Q: What does DFT (r2SCAN) give for Ba3Mg20In14 (Pm-3m)?
A: The orbital-resolved DOS at E_F for Ba 5d (eV⁻¹ per Ba atom) is 0.60, the orbital-resolved DOS at E_F for In 5s (eV⁻¹ per In atom) is 0.065 and the orbital-resolved DOS at E_F for In 5p (eV⁻¹ per In atom) is 0.44.